Simulation summary

[r2SCAN] AuGaO2 in P63/mmc, hexagonal: Au RMS displacement per axis at 0 K = 0.031 Å, Ga RMS displacement per axis at 0 K = 0.036 Å, O RMS displacement per axis at 0 K = 0.050 Å
[r2SCAN] Cu3PuSe3 in R-3, rhombohedral: E_coh = 4.00 eV atom⁻¹, mass per unit volume = 7.81 g cm⁻³, ΔH_f (incl. SOC) = -0.773 eV atom⁻¹
[r2SCAN+rVV10] P4/mmm MnPt(001) on a P-4m2 InGaAs2(001) [zincblende (100)] substrate: shortest interfacial contact distance = 2.55 Å, dipole-induced potential shift at the interface = -0.55 eV
[r2SCAN+rVV10] C13H11ClN2O7 in P-1, triclinic: m_e* at 17° from a = 5.6 m_0, electron effective mass at 8° from the b axis = 18 m_0, m_e* at 3° from the ab-plane normal = 32 m_0
[r2SCAN+rVV10] La10C4I15 in P-1, triclinic: average Bader charge of La = 1.61 e, average Bader charge of C = -1.41 e, average Bader charge of I = -0.70 e
[r2SCAN] SrP3 in C2/m, monoclinic, at T = 300 K: lattice thermal conductivity along the a axis = 2.5 W/(m K), κ_L along b = 2.8 W/(m K), lattice thermal conductivity along the c axis = 2.9 W/(m K)
[HSE06] Li2SnTeO6 in Pnn2, (010) surface, ending in O over 2 O, from the bulk band edges: valence band maximum below the vacuum level = 8.96 eV
[r2SCAN] thortveitite-type indium disilicate: enthalpy of formation = -2.51 eV atom⁻¹
[r2SCAN+U] Mn5Si3O12 in I41/a, tetragonal: enthalpy of formation = -2.51 eV atom⁻¹
[PET-MAD-S 1.6 (machine-learned potential)] CdHg6Se7 in R3m: lowest zone-center optical phonon frequency (negative if imaginary) = 13.64 cm⁻¹
[GW (G0W0@r2SCAN)] Na2SrSiO4 in I-42m: theoretical band gap = 6.44 eV
[r2SCAN shifted to the HSE06 gap] Ba2BiAlO6 in R-3m, rhombohedral: theoretical offset of the absorption onset above the band gap = 0.69 eV, direct absorption onset at α = 10 μm⁻¹ = 3.54 eV, direct-transition absorption coefficient α(589 nm) = 0.00 per μm, ideal PCE at 0.5 μm absorber thickness (direct transitions only) = 4.4 %